When La2NiRhSi4 (space group Amm2) is calculated with DFT (r2SCAN), the average Bader volume per La atom is 20.9 Å3, the average Bader volume per Ni atom is 14.2 Å3, the average Bader volume per Rh atom is 19.7 Å3 and the average Bader volume per Si atom is 18.3 Å3.
We ran DFT (PBEsol) on TaSi2 (space group P4/nmm) (on the lattice of TaGe2) and found that its phonon-induced electrical resistivity parallel to the basal plane at 300 K is 32.35 micro-ohm cm, its phonon-induced electrical resistivity in the c direction at 300 K is 63.34 micro-ohm cm, its λ_e-ph is 0.573 and its electronic mean free path ℓ at 300 K is 4.269 nm. Experiment gives unstrained TaSi2 (CrSi2 type, P6222) a resistivity of 40.1 μΩ cm (single crystal, in the basal plane, 298 K). Experiment gives unstrained TaSi2 (P6222) a resistivity of 20.2 μΩ cm (single crystal, along c, 293 K).
When technetium tribromide (TcBr₃) (space group Pmmn, No. 59) is calculated with r²SCAN+rVV10 shifted to the HSE06 gap, the refractive index n along [100] at λ = 589 nm is 2.15, the refractive index n_b at 589 nm is 2.39 and the refractive index along the c axis at 589 nm is 2.57.
When the (100) surface of SnGe2 (space group C2/m) (9.0 Å film, hydrogen-capped) is calculated with DFT (r2SCAN), the surface ionization potential is 4.88 eV.
We ran hybrid DFT (HSE06) on Bi incorporated on the Sn sublattice (BiSn) in O8 Si1 Sn6 (space group F-43m, No. 216) (16.7% Bi doping) (remark: doubtful) and found that its theoretical largest energy gap near the Fermi level is 0.401 eV.
When La2WO6 (space group Pmn21) (-2.25% biaxial strain in the (001) plane) is calculated with optB88-vdW, the electron effective mass m* is 1.48 m₀.
We ran DFT (PBEsol) on Ga2 In1 N5 Y2 (space group I4mm, No. 107) and found that its strong-absorption onset (α = 10 μm⁻¹) is 2.368 eV, its optical reflectivity at a wavelength of 589 nm is 29.92 %, its optical constant n at 589 nm is 3.378, its extinction coefficient k at 589 nm is 0.335, its optical constant n at 193 nm is 2.151 and its extinction coefficient k at 193 nm is 1.777.
We ran hybrid DFT (HSE06) on the Ca–Ca complex (CaHf–CaHf) in monoclinic hafnium oxide and found that its metastable (3−/4−) CTL above the VBM is 1.65 eV and its metastable (3−/4−) CTL below the CBM is 4.03 eV.
We ran DFT (r2SCAN) on Al4 Fe2 Y3 (space group P-1, No. 2) and found that its bulk resistivity times mean free path along the axis where the product is largest is 30.4 ×10⁻¹⁶ Ω m² and its transport spin polarisation is 44 %.
When Ir2 O6 Pd1 (space group P321, No. 150) is calculated with DFT (r2SCAN), the VB effective density of states at 300 K is 2e+20 cm^-3, the separation of the two highest valence bands in the VBM spin channel is 0.00 eV and the separation of the valence-band edges of the two spin channels is 0.01 eV.
When H1 K1 Se1 (space group P2₁/m, No. 11) (cell parameters taken from RbHSe) is calculated with hybrid DFT (HSE06), the theoretical minimum direct band gap is 3.457 eV, the polycrystalline shear modulus in the Voigt-Reuss-Hill approximation is 3.42 GPa, the Young's modulus (Voigt–Reuss–Hill average) is 8.66 GPa, the Poisson's ratio (Voigt–Reuss–Hill average) is 0.267, the isotropic aggregate V_P is 2.218 km s⁻¹ and the aggregate shear-wave velocity V_S is 1.251 km s⁻¹.
When Cu1 Hf2 Ir1 (space group Fm-3m, No. 225) (cell parameters taken from Hf₂FeCu) is calculated with DFT (r2SCAN), the mean nearest-neighbour distance is 2.763 angstrom and the mean Ir-site bond distance (CN = 8) is 2.763 angstrom.
When Zn2Cr2O7 (space group Cm) is calculated with r²SCAN+U, the modulus of rigidity is 39.4 GPa, the elastic modulus is 106 GPa, the Poisson ratio (ν) is 0.34, the crystal density is 4.33 g/cc, the bulk modulus (K) is 102 GPa and the universal anisotropy index A^U is 0.76.
When the (20-1) surface of K2 Pr1 S4 Sb1 (space group C2, No. 5) is calculated with DFT (r2SCAN), the surface energy per unit area is 0.32 J/m².
When F5 Na1 O1 Rb2 Zr1 (space group I4mm, No. 107) is calculated with DFT (r2SCAN), the average Bader volume per Rb atom is 24.8 Å3, the average Bader volume per Na atom is 8.0 Å3, the average Bader volume per Zr atom is 10.1 Å3, the average Bader volume per O atom is 17.9 Å3 and the average Bader volume per F atom is 15.9 Å3.
When Cs6CdBr8 (space group Fm-3m) is calculated with r²SCAN+rVV10, the electron effective mass m* is 0.54 m₀.
We ran DFT (r2SCAN) on niobium arsenide (NbAs) (space group I4₁md, No. 109) (at T = 600 K) (remark: metallic, and in good metals electrons carry most of the heat; the lattice part leaves out scattering by electrons, so may be too high) and found that its lattice thermal conductivity (k_L) is 22 W m⁻¹ K⁻¹, its isotopically pure lattice thermal conductivity is 22 W m⁻¹ K⁻¹, its κ_ph with boundary scattering for 100 nm grains is 15 W m⁻¹ K⁻¹, its thermal diffusivity due to phonons is 9.7 mm²/s, its C_V/V is 2.31 MJ/(m³ K) and its heat-capacity-weighted anharmonic phonon linewidth as a percentage of frequency is 0.44.
We ran DFT (r2SCAN) on O9 Sr1 V3 (space group C222₁, No. 20) and found that its electron DOS effective mass is 3.5 m₀, its effective density of states for electrons at T = 300 K is 1.6e+20 cm^-3, its energy of the next same-spin conduction band above the lowest conduction band is 0.00 eV, its energy separation to the opposite-spin conduction band minimum is 2.53 eV, its hole effective mass m_p* is 4.5 m₀ and its hole DOS mass m_dh is 4.6 m₀.
When C3 N5 Y1 (space group Cm, No. 8) is calculated with r²SCAN+rVV10, the theoretical bandgap is 2.73 eV.
We ran r²SCAN+rVV10 on Se1 Te4 Zn5 (space group P3m1, No. 156) (at T = 300 K) and found that its κ_L along a is 11 W m⁻¹ K⁻¹, its κ_L,b is 11 W m⁻¹ K⁻¹ and its κ_L,c is 7.8 W m⁻¹ K⁻¹.
When Au1 Li1 O2 Te2 Y2 (space group P-4m2, No. 115) (ε_[100] = +2.4%, uniaxial) is calculated with hybrid DFT (HSE06), the theoretical minimum direct band gap is 1.940 eV, the E_strained − E_unstrained is 4.036 meV per atom and the uniaxial stress σ (positive in tension) is 2.708 GPa.
We ran DFT (PBEsol) on the (100) surface of Hf2 Mo1 Si2 (space group P4/mbm, No. 127) (6.6 Å thick film) and found that its theoretical bandgap is 0.00 eV.
When the (110) surface of La1 O6 Os1 Rb2 (space group Fm-3m, No. 225) (12.1 Å thick film) is calculated with SCAN+rVV10, the D(E) averaged from about 0.2 eV below to about 0.2 eV above E_F is 0.503 states/eV per atom.
We ran DFT (r2SCAN) on Ga3 Pu5 (space group I4/mcm, No. 140) and found that its bulk resistivity times mean free path along the axis where the product is largest is 40.8 ×10⁻¹⁶ Ω m² and its transport spin polarisation is -65 %.